Computed values

Q: What does HSE06 give for Mg2ZnSe2S in Cmc2_1, No. 36?
A: The calculated least direct gap is 3.54 eV and the calculated band gap with spin-orbit coupling is 3.45 eV.

Task: estimate the GW (G0W0@HSE06) result for half-Heusler CePdBi.
Answer: calculated least direct gap 0.85 eV, quasiparticle weight at valence top 0.78 and quasiparticle weight at conduction bottom 0.77